DFT results

| Compound | Space group | System | Method | Remark | Result |
|---|---|---|---|---|---|
| LaScGeO₅ | #15 | - | DFT (r2SCAN) | - | strongest IR peak position 540 cm^-1; absolute infrared intensity of the most intense band 1187 km/mol; total infrared intensity 7141 km/mol; maximum polar-mode LO frequency ω_LO 794 cm^-1 |
| MgCo₂(AsO₄)₂ | #12 | - | r2SCAN+U | - | ρ_calc 4.99 g/cm^3; energy relative to competing phases 29 meV atom⁻¹ |
| Sc₃As₂ | #62 | - | DFT (r2SCAN) | - | orbital-resolved DOS at E_F for Sc 3d (eV⁻¹ per Sc atom) 0.92; orbital-resolved DOS at E_F for As 4s (eV⁻¹ per As atom) 0.005; orbital-resolved DOS at E_F for As 4p (eV⁻¹ per As atom) 0.070 |
| KSnSbTe₃ | #11 | - | r2SCAN+rVV10 | - | energy above the ground-state hull 24 meV atom⁻¹; cohesion energy 2.93 eV per atom; ρ_calc 5.05 g/cm^3; formation energy E_f calculated with spin–orbit coupling (SOC) -0.474 eV per atom |
| Sr₃AgZn | #11 | - | DFT (r2SCAN) | - | ρ_calc 4.08 g/cm^3; energy relative to competing phases 18 meV atom⁻¹; D(E_F) 0.68 per eV per atom |
| VNi | #123 | - | PET-OMat-S (machine-learned potential) | without LO-TO splitting | highest-frequency Γ mode without LO–TO splitting 276 cm^-1 |
| Ge2SSe | Pmc21 | sheet, 2 layers | HSE06@PBE | doubtful | conduction band minimum below the vacuum level 3.33 eV |
| Mn₅Ti₃O₁₆ | #8 | - | r2SCAN+U | - | C44 67.9 GPa; C55 73.9 GPa; C66 96.0 GPa; C15 2.9 GPa; C25 -1.9 GPa; C35 1.0 GPa |
| ZrAlSb2 | Amm2 | - | DFT-PBEsol | - | min. optical phonon freq. at Γ (imag. as negative) 86.02 cm^-1; total EPC strength λ 0.282; electron mean free path λ (300 K) 12.68 nm |
| Nd₂Ir₂O₇ (neodymium iridate) | #227 | - | DFT-PBEsol | 4f moments left out | magnetic moment 0.00 μB per atom |
| RbAgRhCl₆ | #149 | - | r2SCAN+rVV10 | - | computed band gap 0.00 eV |
| NaReO₂F₂ | #63 | - | DFT (r2SCAN) | - | ⟨μ_spin(Re)⟩ within atomic spheres 0.31 μ_B |
| (001) MnFe₃Si₈ surface | #123 | terminated by Si over Fe, Si, Si, Fe, Si, Si and Mn | DFT (r2SCAN) | - | work function φ 5.61 eV |
| LiFeCl4 | P21/c | - | a search for hops corrected by DFT (r2SCAN+U+rVV10 and a learned potential, which alone relaxed some or all structures) | here with no correction for the supercell's size | E_m (Cl vacancy, 3D) 0.894 eV |
| 2H-WS2 | P63/mmc | Te substituting for W, 1 in 8 | DFT (LDA) | - | substitution energy E_sub 6.18 eV |
| C₁₈H₁₄CuN₈ | #2 | - | r2SCAN+rVV10 | - | 300 K effective density of valence-band states N_V 7.1e+20 cm^-3; valence-band separation E_v1 − E_v2 within the VBM spin channel 0.17 eV; absolute energy difference between the majority- and minority-spin VBMs 0.16 eV |